Simulation summary

At the PBEsol on HSE06 bands + spin-orbit coupling level, Zr₂Pt₂SnSi (space group R3m, #160) shows a one-third of the trace of the electron mobility tensor at 300 K of 74.28 cm²/Vs, an in-plane (basal) electron mobility at 300 K of 75.03 cm²/Vs, an electron mobility μe in the c direction at 300 K of 72.79 cm²/Vs, a 300 K hole mobility μp, avg. over crystal directions of 125.6 cm²/Vs, a mobility of holes parallel to the basal plane at T = 300 K of 147.7 cm²/Vs and a hole mobility μh along [001] at 300 K of 81.44 cm²/Vs.